When BaTiSiO5 (space group C2/c) is calculated with HSE06 hybrid DFT, the unit cell volume is 414.1 Å³ and the number of atoms in the cell is 32.

When Zr4IrRhCo2 intermetallic (space group Amm2) is calculated with r2SCAN meta-GGA, the conventional cell volume is 276.7 Å³ and the number of atoms in the cell is 16.

When Ti3Ni2Ga3 intermetallic (space group P-62m) is calculated with DFT (PBEsol), the volume of the unit cell (Z = 1) is 113.8 Å³.

When InGaTe2 (indium gallium telluride) (space group R3m) is calculated with PBEsol+D3(BJ), the volume of the unit cell (hexagonal axes, 12 atoms) is 369.7 Å³ and the volume per atom is 30.81 Å³.

When CaRhNiGa2 intermetallic (space group I-4m2) is calculated with r2SCAN meta-GGA, the cell volume is 173.0 Å³ and the number of formula units Z is 2.

We ran DFT (PBE) on HfMoCo2Si2 (hafnium molybdenum cobalt silicide) (space group Pmn21) and found that its volume of the conventional unit cell (Z = 2) is 161.5 Å³ and its volume per atom is 13.46 Å³.

We ran r²SCAN+SOC on Li3ClBr2 (space group Imm2) and found that its conventional cell volume is 280.8 Å³, its number of formula units Z is 2 and its volume per atom is 23.40 Å³.

When La4Sb3P (space group Pm-3m) is calculated with DFT (PBEsol), the unit-cell volume is 255.4 Å³ and the number of formula units Z is 1.

When RbLiMg2Cl6 (space group C2/c) is calculated with r²SCAN+rVV10, the cell volume V is 1128 Å³, the number of formula units Z is 4 and the volume per atom is 28.19 Å³.

When C8H24As6BiN2RbS12 (space group R-3) is calculated with r²SCAN+rVV10, the unit-cell volume (hexagonal axes) is 2302 Å³, the number of formula units Z is 3 and the volume per atom is 14.21 Å³.

When SbO2At (space group Cmcm) is calculated with HSE06+D3(BJ), the unit cell volume is 305.7 Å³ and the number of formula units Z is 4.

When Sc5PtAg4 (space group P4/mmm) is calculated with DFT (PBEsol), the unit cell volume is 189.2 Å³ and the number of formula units Z is 1.

When AlB2-type HfB2 is calculated with rMS-RPBEl, the unit cell volume (Z = 1) is 29.71 Å³ and the volume per atom is 9.902 Å³.

When Ga5AlN6 (gallium aluminum nitride) (space group Cm) is calculated with revPBE, the cell volume is 284.7 Å³ and the number of formula units Z is 2.

When Pt2GeSi (space group P21/m) is calculated with DFT (PBE), the volume of the unit cell is 129.6 Å³, the number of formula units Z is 2 and the volume per atom is 16.20 Å³.

When Ni8GeSi7 (space group Cm) is calculated with DFT (PBEsol), the unit cell volume is 383.5 Å³ and the number of formula units Z is 2.

We ran DFT (PBEsol) on HfSi2C3 (space group P3m1) and found that its volume of the conventional unit cell is 72.23 Å³, its number of atoms in the cell is 6 and its volume per atom is 12.04 Å³.

We ran r2SCAN meta-GGA on GdRu2Si2 (gadolinium ruthenium silicide) (space group I4/mmm) and found that its unit cell volume (Z = 2) is 167.3 Å³.

When MgCuPdZn intermetallic (space group F-43m) is calculated with r2SCAN meta-GGA, the volume of the conventional unit cell is 227.6 Å³ and the number of formula units Z is 4.

When Ti2ZnGe3 (titanium zinc germanide) (space group Amm2) is calculated with r2SCAN meta-GGA, the conventional cell volume is 188.2 Å³ and the number of atoms in the cell is 12.

We ran r2SCAN meta-GGA on GdCo2Ni4Si4 (gadolinium cobalt nickel silicide) (space group Amm2) and found that its unit cell volume is 272.1 Å³ and its number of formula units Z is 2.

We ran HSE06 hybrid DFT on Cu2Ga2SeS3 (space group C2) and found that its unit cell volume is 315.2 Å³ and its number of atoms in the cell is 16.

When Tl3BiSe4 (space group I4/mmm) is calculated with PBEsol+D3(BJ), the unit cell volume (Z = 2) is 413.7 Å³ and the volume per atom is 25.86 Å³.

When Y5Ru4C8I2 (space group C2/m) is calculated with DFT (PBE), the unit cell volume is 684.4 Å³ and the number of atoms in the cell is 38.

When MgCdSe2 (magnesium cadmium selenide) (space group P3m1) is calculated with r²SCAN+rVV10, the cell volume V is 98.16 Å³ and the number of atoms in the cell is 4.

We ran PET-OMat (a learned potential that was trained on PBE), at its own relaxed structure and not DFT's on C15 ScIr2 (space group Fd-3m) and found that its volume of the conventional unit cell is 406.3 Å³ and its number of formula units Z is 8.

When Be15NiO16 (beryllium nickel oxide) (space group P1) is calculated with r2SCAN meta-GGA, the unit cell volume (32 atoms) is 227.8 Å³.

When Ga3AlS4 (gallium aluminum sulfide) (space group P21/m) is calculated with r2SCAN meta-GGA, the unit cell volume is 361.4 Å³, the number of formula units Z is 2 and the volume per atom is 22.59 Å³.

When C13H16Ru (space group P-1) is calculated with rev-vdW-DF2 (remark: doubtful: the cell isn't fully relaxed), the unit cell volume (Z = 2) is 504.8 Å³.

When Cu2CdTiS2Se2 (space group Fmm2) is calculated with DFT-LDA, the unit-cell volume is 655.4 Å³, the number of atoms in the cell is 32 and the volume per atom is 20.48 Å³.

When Al5C3N (space group P63mc) is calculated with r2SCAN meta-GGA, the volume of the unit cell (Z = 2) is 203.2 Å³.

We ran SevenNet-l3i5 (machine-learned potential) on SrCa3Zr2S4Te4 (space group Amm2) and found that its unit-cell volume is 803.1 Å³ and its number of atoms in the cell is 28.